First-principles data

Au4SnGeSb2 (space group Imma), Imma atomic arrangement with 46% mixed pairs by hybrid DFT (HSE06) => density of states within about 0.4 eV of the Fermi level 0.359 states/eV per atom
C14H9IN4O2 (space group P21) by r2SCAN+rVV10 => distance to the next valence band 0.28 eV
Hf4ZnAlN2 (space group P-6m2), neutral Al vacancy, 32-atom cell by hybrid DFT (HSE06) => density of states within about 0.4 eV of the Fermi level 0.338 states/eV per atom
P63/mmc Re(0001) on R-3c Ga2O3(01-12), fit 2 by r2SCAN+rVV10 (remark: this method failed a lab check: work of separation) => work of separation 2.40 J/m²
Gd2Ag intermetallic (space group I4/mmm) by DFT (r2SCAN) => field gradient Vzz (Gd) 1.07 ×10²¹ V/m², field gradient's asymmetry (Gd) 0.00, quadrupole coupling size (Gd) 32.8 MHz, highest NQR line (Gd) 16.4 MHz, field gradient Vzz (Ag) -3.97 ×10²¹ V/m², field gradient's asymmetry (Ag) 0.00
RhIrP (rhodium iridium phosphide) (space group P4/nmm), (110) facet by DFT (r2SCAN) => work function 5.03 eV
LaScTaIr2 (space group I-4m2) by DFT (r2SCAN) (remark: metallic, and in good metals electrons carry most of the heat) => bulk over shear modulus 3.91, longitudinal sound speed 4.03 km/s, transverse sound speed 1.76 km/s, mean sound speed 1.99 km/s, Debye temperature 213 K, minimum lattice thermal conductivity 0.54 W/(m K)
PbB2ZrO6 (space group R-3) by DFT (r2SCAN) => hole mass (harmonic mean over directions) 2.129 m_e, shear modulus (Hill average) 47.67 GPa, Young's modulus (Hill average) 125.5 GPa, elastic constant C11 252.0 GPa, elastic constant C12 89.77 GPa
monoclinic dysprosium oxide (space group C2/m) by DFT (r2SCAN) => bulk over shear modulus 2.26, longitudinal sound speed 5.31 km/s, transverse sound speed 2.80 km/s, mean sound speed 3.13 km/s, Debye temperature 390 K, minimum lattice thermal conductivity 1.1 W/(m K); vs expt.: Dy2O3 (Mn2O3 type, Ia-3): longitudinal speed of sound 5.382 km/s (polycrystal, 298 K, resonance), transverse speed of sound 2.809 km/s (polycrystal, 298 K, resonance), Debye temperature 377.9 K (polycrystal, 298 K, from elastic constants)
RbLu(SeO3)2 (space group P63mc) by DFT (r2SCAN) => electron mass (in the ab plane) 1.4 m_e, electron mass (along c) 2.2 m_e
ScZr2 intermetallic (space group Cmcm), (110) facet, outermost layer ScZr, subsurface 2 Zr by DFT (r2SCAN) => work function 3.14 eV
Zr3N2 (zirconium nitride) (space group R-3c), (11-23) facet by DFT (r2SCAN) => work function 3.61 eV
strontium aluminate (space group P21), free holes by r2SCAN+SOC (remark: The holes are so heavy that they may hop rather than move in bands, which the calculation assumes) => Seebeck coefficient at 900 K (doping 1e+18 per cm³) 834 μV/K, Seebeck coefficient at 900 K (doping 1e+19 per cm³) 635 μV/K, Seebeck coefficient at 900 K (doping 1e+20 per cm³) 437 μV/K, Seebeck coefficient at 900 K (doping 1e+21 per cm³) 243 μV/K
CePtZn2 intermetallic (space group Cmcm) by PET-OMat-S (machine-learned potential) => volume 19.2 Å³ per atom
La4GeAsS2 (space group P2/m) by r2SCAN+rVV10 => field gradient Vzz (Ge) 0.89 ×10²¹ V/m², field gradient's asymmetry (Ge) 0.11, quadrupole coupling size (Ge) 4.22 MHz, highest NQR line (Ge) 0.702 MHz, field gradient Vzz (As) 1.78 ×10²¹ V/m², field gradient's asymmetry (As) 0.49
thortveitite-type indium disilicate, Se_In defect, substituted fraction x = 1/6 by vdW-DF2 (remark: doubtful: it includes the strain energy of another functional's geometry) => substitution energy 5.00 eV